DFT results

compound & symmetry & theory & remark & result \\
\hline
AsO₂ & I4₁/amd, No. 141 & r²SCAN & - & cell volume V (12 atoms) 146.8 Å³ \\
Ba₂Sr₅ & C2/c, No. 15 & r²SCAN & - & cell volume V (Z = 4) 1657 Å³ \\
LaPd₄In₂Ga & R3̄m, No. 166 & r²SCAN & - & volume of the conventional unit cell (hexagonal axes, Z = 3) 467.3 Å³ \\
CaCu & Cmcm, No. 63 & r²SCAN & - & conventional cell volume 188.7 Å³; number of atoms in the cell 8 \\
Sc₂Ag₃Sb₃ & Cmcm, No. 63 & r2SCAN+rVV10 & - & volume of the unit cell (64 atoms) 1428 Å³ \\
SiGe & P6₃mc, No. 186 & GGA-PBE & - & volume of the unit cell 175.4 Å³; number of atoms in the cell 8 \\
LaNi4B & P6/mmm & r²SCAN & - & unit cell volume 154.6 Å³; number of atoms in the cell 12; volume per atom 12.88 Å³ \\
Pd2W4O11Te2 & I4/mmm & r²SCAN & - & conventional cell volume 618.3 Å³; number of atoms in the cell 38; volume per atom 16.27 Å³ \\
LaTh₂ & R3̄m, No. 166 & r²SCAN & - & unit cell volume (hexagonal axes) 604.3 Å³; number of atoms in the cell 18 \\
K₂LiInCl₆ & P4/mmm, No. 123 & PET-OMat-S (machine-learned potential) & - & cell volume 282.8 Å³; number of formula units Z 1; volume per atom 28.28 Å³ \\
Cr₂P₂O₇ & C2/m, No. 12 & r²SCAN & - & unit-cell volume 256.5 Å³; number of atoms in the cell 22; volume per atom 11.66 Å³ \\
ZnBe₂O₃ & Fdd2, No. 43 & HSE & - & unit cell volume (Z = 16) 793.9 Å³ \\
Ba₂₃AgW₇TcO₄₈ & R3, No. 146 & r2SCANh & - & unit cell volume (hexagonal axes) 3926 Å³; number of atoms in the cell 240 \\
Y₃MgZn₄ & R3̄m, No. 166 & r²SCAN & - & cell volume V (hexagonal axes) 512.9 Å³; number of atoms in the cell 24 \\
Gd₆WO₁₂ & R3̄, No. 148 & r²SCAN & - & volume of the conventional unit cell (hexagonal axes, 57 atoms) 803.1 Å³; volume per atom 14.09 Å³ \\
MgZn₃S₄ & Amm2, No. 38 & r2SCAN-L & - & conventional cell volume 325.5 Å³; number of formula units Z 2; volume per atom 20.34 Å³ \\
Hf₃GeO₈ & R3̄, No. 148 & PET-OMAD-S+D3(BJ) (machine-learned potential) & doubtful & unit-cell volume (hexagonal axes, Z = 3) 373.1 Å³ \\
defect chalcopyrite HgGa₂Se₄ & - & r2SCAN+rVV10 & - & cell volume 357.1 Å³; number of formula units Z 2 \\
CaScP & P4/nmm & PET-MAD-S 1.6 (machine-learned potential) & - & cell volume 130.8 Å³; number of atoms in the cell 6 \\
α-PbO2-type SnO₂ & - & r²SCAN & - & conventional cell volume (12 atoms) 142.3 Å³ \\
Ti₂CN & P3̄m1, No. 164 & GGA-PBE & - & cell volume V (Z = 1) 39.83 Å³ \\
CoCuAl₂ & Cmme, No. 67 & r²SCAN & - & unit-cell volume 194.2 Å³; number of formula units Z 4 \\
Ga₃AlN₂P₂ & Cm, No. 8 & WC & - & unit cell volume 252.4 Å³; number of atoms in the cell 16 \\
ZnAu2SiTe4 & P-4 & HSE & - & unit cell volume 316.1 Å³; number of atoms in the cell 8; volume per atom 39.51 Å³ \\